Calculated properties

Q: What does DFT-r2SCAN give for ErFe3N4 in Pmn21?
A: The cell volume per atom is 11.4 Å3/atom.

Q: What does r2SCAN with HSE06 band edges give for F vacancy in La2NBr2F in Ibam (in the growth that favours it most)?
A: The formation energy at the VBM for charge state +1 is -2.26 eV, the formation energy at the VBM for charge state 0 is 0.05 eV and the formation energy at the VBM for charge state -1 is 3.36 eV.

Q: What does DFT-r2SCAN give for ordered Sr1.5Ca0.5Al2O5 in P1 (remark: doubtful)?
A: The hole effective mass (harmonic mean over directions) is 1.360 m_0.

Q: What does HSE06 on a learned potential's paths give for Ag vacancy diffusion in chalcopyrite silver aluminium selenide in I-42d (ion charge: 1, path: the easiest)?
A: The barrier height for migration is 0.38 eV.